r2SCAN+U+rVV10 gives KNiCl3 [P63cm] a unit cell volume (30 atoms) of 699.0 Å³.
MACE-MPA-0 (machine-learned potential) gives tetragonal Ag2Ni [I4/mmm] a cell volume of 93.73 Å³, a number of atoms in the cell of 6 and a volume per atom of 15.62 Å³.
PET-OMAD-S (machine-learned potential) gives triclinic RhSb2Se8 [P-1] a unit cell volume (Z = 1) of 254.2 Å³.
PET-MAD-S 1.6 (machine-learned potential) predicts that monoclinic Nb3PS6 [P21/m] has a unit cell volume (Z = 2) of 377.3 Å³.
r2SCAN+rVV10 predicts that hexagonal Bi3Nd10Te3 [P-62m] has a unit cell volume (16 atoms) of 489.1 Å³.
r²SCAN gives trigonal Cd3Cu6Ga2Mg [P3m1] a unit-cell volume of 176.6 Å³ and a number of atoms in the cell of 12.
r²SCAN predicts that tetragonal BaMgO2 [P4/nmm] has a unit cell volume (8 atoms) of 120.4 Å³.
r²SCAN gives monoclinic Bi2MgO6Sn [P21/c] a unit cell volume (20 atoms) of 255.4 Å³.